Calculated properties

Crystal, Space group, Case, Functional, Sommerfeld coefficient γ [mJ/(mol K²)], expt.
corundum V2O3, -, "(10-10) biaxial strain, ε = -1%", PBEsol+DMFT, 39.055, -
Al2Ni3Co2 (100), "C2/m, no. 12", film thickness 7.5 Å, PBEsol+DMFT, 95.34, -
NiIrScY (110), "F-43m, no. 216", film thickness 4.6 Å, PBEsol+DMFT, 6.132, -
RuCo3Ag, R3m, at 2 GPa, PBEsol+DMFT, 56.25, -
Co2Ni3, "Cmmm, no. 65", -, PBEsol+DMFT, 81.85, -
Zn3Ni2PtZr3 (10-10), "P-62m, no. 189", film thickness 6.0 Å, PBEsol+DMFT, 21.150, -
2H-NbS2, P63/mmc, -, PBEsol+DMFT, 7.701, "Sommerfeld coefficient = 18 mJ/(mol K²) (2H, approximate value)"
NiTe, I4/m, "(100) surface, 9.0 Å film", PBEsol+DMFT, 4.314, -
In2Rh3Mg, "P-3m1, no. 164", -, PBEsol+DMFT, 4.020, -
Al9PtMoW, "P312, no. 149", -, PBEsol+DMFT, 12.06, -
CrB-type VB, -, -, PBEsol+DMFT, 1.746, -
Ti2CuSbP2, "Pmm2, no. 25", -, PBEsol+DMFT, 13.392, -
B2 RuV, -, -, PBEsol+DMFT, 10.110, -
Ni2IrV2Si4, "P3m1, no. 156", uniaxial strain ε = -2% along [0001], PBEsol+DMFT, 40.392, -
NiCu2SiSe4, "Fmm2, no. 42", -, PBEsol+DMFT, 27.632, -
Pd2Se3, "R-3m, no. 166", -, PBEsol+DMFT, 6.785, -
Al3Rh4Mg, "Cmmm, no. 65", -, PBEsol+DMFT, 3.400, -
La3Ni2N6, I4/mmm, at 1.5 GPa, PBEsol+DMFT, 9.68, -
Cd2Pd5Mg, "I4/mmm, no. 139", -, PBEsol+DMFT, 3.552, -
TiBr2Cl, Amm2, +1% biaxial strain in the (100) plane, PBEsol+DMFT, 16.296, -
FeSbAs, "Pmn2_1, no. 31", -, PBEsol+DMFT, 5.802, -
Ti3Y5N8, "R-3m, no. 166", uniaxial strain ε = -1.6% along [1-100], PBEsol+DMFT, 12.93, -
Pd4NiCoFe2P4, "I-42m, no. 121", -, PBEsol+DMFT, 11.52, -
Co7Cr, "P4/mmm, no. 123", "(001) biaxial strain, ε = -3%", PBEsol+DMFT, 70.960, -